{"formula": "In4Se3S", "sg": "R3m", "case": "+1% uniaxial deformation along [11-20]", "xc": "HSE06+D3(BJ)", "remark": "without LO-TO splitting", "highest-frequency Γ mode without LO–TO splitting [cm-1]": 275}
{"formula": "K2GaF5", "sg": "P4/mmm", "case": "on the lattice of K2AlF5", "xc": "DFT-PBEsol", "remark": "without LO-TO splitting", "highest-frequency Γ mode without LO–TO splitting [cm-1]": 675}
{"formula": "Y2TaNbPb2", "sg": "P-4m2", "xc": "PET-MAD-S 1.6 (machine-learned potential)", "remark": "without LO-TO splitting", "highest-frequency Γ mode without LO–TO splitting [cm-1]": 187}
{"formula": "AgTaS3", "sg": "Cmcm", "xc": "DFT (r2SCAN)", "remark": "without LO-TO splitting", "highest-frequency Γ mode without LO–TO splitting [cm-1]": 388}
{"formula": "RbK2ReO4", "sg": "I-4", "xc": "DFT (r2SCAN)", "remark": "without LO-TO splitting", "highest-frequency Γ mode without LO–TO splitting [cm-1]": 862}
{"formula": "BeS", "sg": "P-3m1", "xc": "SevenNet-l3i5+D3(BJ) (machine-learned potential)", "remark": "without LO-TO splitting", "highest-frequency Γ mode without LO–TO splitting [cm-1]": 609}
{"formula": "Pd9NiIn2", "sg": "P4/mmm", "xc": "PET-OMat-S (machine-learned potential)", "remark": "without LO-TO splitting", "highest-frequency Γ mode without LO–TO splitting [cm-1]": 203}
{"formula": "MgZnSiO4", "sg": "Pnma", "xc": "DFT (r2SCAN)", "remark": "without LO-TO splitting", "highest-frequency Γ mode without LO–TO splitting [cm-1]": 960}
{"formula": "B4P2AsSb", "sg": "Pmm2", "case": "at a pressure of 20 GPa", "xc": "DFT (r2SCAN)", "remark": "without LO-TO splitting", "highest-frequency Γ mode without LO–TO splitting [cm-1]": 844}
{"formula": "V4MoIr5", "sg": "P4/mmm", "xc": "MACE-MPA-0 (machine-learned potential)", "remark": "without LO-TO splitting", "highest-frequency Γ mode without LO–TO splitting [cm-1]": 260}
{"formula": "Mo2CoB2", "sg": "Immm", "case": "-0.5% biaxial strain in the (001) plane", "xc": "DFT (r2SCAN)", "remark": "without LO-TO splitting", "highest-frequency Γ mode without LO–TO splitting [cm-1]": 646}
{"formula": "wurtzite magnesium selenide", "sg": "P6_3mc", "case": "biaxially strained by +2.4% in the (11-20) plane", "xc": "DFT (r2SCAN)", "remark": "without LO-TO splitting", "highest-frequency Γ mode without LO–TO splitting [cm-1]": 293}
{"formula": "Ga3P2As", "sg": "I-4m2", "case": "biaxially strained by -1% in the (001) plane", "xc": "PET-OMat-S (machine-learned potential)", "remark": "without LO-TO splitting", "highest-frequency Γ mode without LO–TO splitting [cm-1]": 358}
{"formula": "anti-K2NiF4-type Ba4Sb2O", "xc": "r2SCAN+rVV10", "remark": "has imaginary modes; without LO-TO splitting", "highest-frequency Γ mode without LO–TO splitting [cm-1]": 216}
{"formula": "In7As5Sb2", "sg": "I-4m2", "xc": "PET-OMat-S (machine-learned potential)", "remark": "without LO-TO splitting", "highest-frequency Γ mode without LO–TO splitting [cm-1]": 204}
{"formula": "CsLi(NH2)2", "sg": "P6_222", "xc": "DFT (r2SCAN)", "remark": "without LO-TO splitting", "highest-frequency Γ mode without LO–TO splitting [cm-1]": 3495}